Task: estimate the r2SCAN meta-GGA result for hexagonal Rh3MgTl2O8 in P6_3/mmc, #194.
Answer: cell volume (Z = 2) 394.5 Å³

Task: estimate the GFN1-xTB (tight binding) result for triclinic Bi6Se4S2Te3 in P-1, #2.
Answer: cell volume 397.1 Å³, number of atoms in the cell 15 and volume per atom 26.47 Å³

Q: What does DFT (PBEsol) give for SrCaCu2O4 in P4/mmm?
A: The cell volume is 97.54 Å³, the number of formula units Z is 1 and the volume per atom is 12.19 Å³.

Task: estimate the r2SCAN+D3(BJ) result for cubic cadmium oxide in Fm-3m, #225.
Answer: cell volume 104.3 Å³, number of formula units Z 4 and volume per atom 13.03 Å³

Q: What does r2SCAN meta-GGA give for tetragonal tantalum oxynitride in I4_1md, #109?
A: The cell volume (12 atoms) is 157.0 Å³.

Task: estimate the r2SCAN meta-GGA result for HfCu2 in P6/mmm.
Answer: cell volume (3 atoms) 44.37 Å³

Task: estimate the PET-OMat-S (machine-learned potential) result for tetragonal ordered Hf0.5Ti0.5O2 in I-4m2, #119.
Answer: cell volume (12 atoms) 155.2 Å³ and volume per atom 12.94 Å³

Q: What does r2SCAN meta-GGA give for tetragonal Ni14Nb2Ta2TiTe in I-4m2, #119?
A: The cell volume is 1054 Å³ and the number of formula units Z is 4.

Task: estimate the r2SCAN-L result for trigonal MoW2SiC4 in P3m1, #156.
Answer: cell volume 97.71 Å³ and number of atoms in the cell 8

Q: What does PET-OMAD-S (machine-learned potential) give for cubic boron arsenide?
A: The cell volume is 109.1 Å³ and the number of formula units Z is 4.

Task: estimate the r2SCAN+SOC result for LuAl in Pm-3m.
Answer: cell volume 42.40 Å³ and number of formula units Z 1

Q: What does r2SCAN meta-GGA give for CrSnO2 in P63/mmc?
A: The cell volume is 106.1 Å³ and the number of formula units Z is 2.

Q: What does rev-vdW-DF2 give for monoclinic ZrAl2BaO6 in P2_1/m, #11?
A: The cell volume (Z = 2) is 283.6 Å³.

Q: What does PET-OMAD-S+D3(BJ) (machine-learned potential) give for tetragonal lithium tantalate in P4/mbm, #127?
A: The cell volume (10 atoms) is 110.9 Å³.

Q: What does rev-vdW-DF2 give for NbSn2S6 in P-31m?
A: The cell volume (9 atoms) is 202.0 Å³.

Task: estimate the r2SCAN meta-GGA result for triclinic NbZnF6 in P-1, #2.
Answer: cell volume 218.2 Å³ and number of formula units Z 2

Task: estimate the r2SCAN+rVV10 result for SnPt3S8 in C2/m.
Answer: cell volume 478.7 Å³ and number of formula units Z 2

Task: estimate the GAM result for orthorhombic Ni4Hf3Ge2Si2 in Immm, #71.
Answer: cell volume (22 atoms) 309.3 Å³

Q: What does r2SCAN+rVV10 give for CsClF in I4/mmm?
A: The cell volume (Z = 4) is 333.2 Å³.

Q: What does r2SCAN+D3(BJ) give for rhombohedral Ag2TeI6 in R-3, #148?
A: The cell volume (hexagonal axes) is 964.7 Å³, the number of atoms in the cell is 27 and the volume per atom is 35.73 Å³.

Q: What does r2SCAN meta-GGA give for orthorhombic ZnPdSc in Cmcm, #63?
A: The cell volume (Z = 4) is 204.8 Å³ and the volume per atom is 17.07 Å³.

Q: What does GFN1-xTB (tight binding) give for trigonal SiGe2 in P3m1, #156?
A: The cell volume is 281.6 Å³, the number of atoms in the cell is 12 and the volume per atom is 23.47 Å³.

Q: What does r2SCAN+rVV10 give for half-Heusler BiAuCa?
A: The cell volume is 323.8 Å³, the number of formula units Z is 4 and the volume per atom is 26.98 Å³.

Task: estimate the DFT-LDA result for rhombohedral InAuSTe in R3m, #160.
Answer: cell volume (hexagonal axes, 12 atoms) 322.5 Å³

Q: What does DFT-LDA give for α-PbO2 in Pbcn?
A: The cell volume is 159.7 Å³, the number of formula units Z is 4 and the volume per atom is 13.31 Å³.

Q: What does DFT (PBEsol) give for rhombohedral CaAg4P2 in R-3m, #166?
A: The cell volume (hexagonal axes) is 378.8 Å³ and the number of formula units Z is 3.

Task: estimate the r2SCAN+U result for orthorhombic VAlCsF6 in Imma, #74.
Answer: cell volume (Z = 4) 534.6 Å³

Q: What does r2SCAN+rVV10 give for orthorhombic CdSrNa2As2 in Pmc2_1, #26?
A: The cell volume (Z = 2) is 295.8 Å³.

Q: What does DFT-LDA give for Al3B3N5P in Cm?
A: The cell volume is 278.3 Å³ and the number of atoms in the cell is 24.

Task: estimate the DFT (PBEsol) result for Sb4AlNAs4 in I-4.
Answer: cell volume 472.4 Å³ and number of formula units Z 2

Task: estimate the HSE06 hybrid DFT result for MnHfBr6 in R-3.
Answer: cell volume (hexagonal axes) 712.9 Å³, number of atoms in the cell 24 and volume per atom 29.71 Å³

Q: What does MACE-MPA-0 (machine-learned potential) give for tetragonal InSc2YN4 in I-4m2, #119?
A: The cell volume (16 atoms) is 203.3 Å³.